First-principles data

When FeKO6Si2 (Fe-leucite (tetragonal), I41/a) is measured, the density is 2.695 g/cm³ (298 K). According to r2SCAN+U, FeKO6Si2 [C2] has a density of 2.53 g/cc.
When Cd2P2Se6 (R-3) is measured, the density is 5.12 g/cm³ (rhombohedral, experimental density). According to r2SCAN+rVV10, Cd2P2Se6 [R-3] has a density of 5.09 g/cc, an energy relative to the most stable decomposition products of -88 meV per atom and a crystal binding energy relative to isolated atoms of 3.01 eV/atom.